Simulation summary

[r2SCAN+U] monoclinic Ag2NiV2O7 (C2/c, No. 15) (remark: the magnetic order is undecided): net magnetic moment μ = 0.00 μB/atom